First-principles data

r2SCAN run on spinel Cr2MgS4 finished: largest atomic moment = 2.80 μB, magnetisation = 0.53 T, lead of parallel spins over the best other order = 9 meV per magnetic atom
r2SCAN+rVV10 run on GeNi2PSr2 in Pnma, no. 62 (remark: the magnetic order is undecided) finished: largest atomic moment = 0.21 μB, magnetisation = 0.05 T, size of the spin polarisation at Fermi level = 27 %
PBE run on BaCr2Se4Sr in Pmmn, no. 59 finished: largest atomic moment = 3.08 μB, magnetisation = 0.00 T, lead of parallel spins over the best other order = -276 meV per magnetic atom
r2SCAN+U run on Co2KO4Sr in I-4, no. 82 finished: largest atomic moment = 2.78 μB, magnetisation = 0.10 T, lead of parallel spins over the best other order = -66 meV per magnetic atom